Calculated properties

Crystal & Symmetry & Functional & Distance to the convex hull [meV per atom] & Cohesive energy (E$_{coh}$) [eV atom⁻¹] & Total density of states (TDOS) at E$_F$ [per eV per atom] & Band-structure Sommerfeld coefficient γ$_{band}$ [mJ/(mol K²)] & Density ρ [g/cm^3] \\
\hline
La4In & P21/c & r2SCAN & 54 & 3.88 & 1.08 & 12.80 & 6.63 \\